## Sc5Si1.5Sn1.5 [P63/mcm], disordered solid solution
r2SCAN meta-GGA results
mixing energy: 23.3 meV/atom
interaction parameter: 0.248 eV per shared site
density: 4.29 g/cm³
volume above Vegard's law: 0.2 %